Q: What does r²SCAN give for ScRh3B4 (P63/m, No. 176)?
A: The E_above_hull is 0.0 meV atom⁻¹, the cohesion energy is 6.28 eV atom⁻¹, the density of states at the Fermi energy is 0.12 per eV per atom, the unenhanced Sommerfeld coefficient γ is 2.32 mJ/(mol K²) and the density ρ is 7.83 g cm⁻³.

Q: What does r²SCAN give for NiCu3 (Pnma, No. 62)?
A: The E_above_hull is 29 meV atom⁻¹, the cohesion energy is 4.05 eV atom⁻¹, the density of states at the Fermi energy is 0.48 per eV per atom, the unenhanced Sommerfeld coefficient γ is 4.48 mJ/(mol K²) and the density ρ is 9.29 g cm⁻³.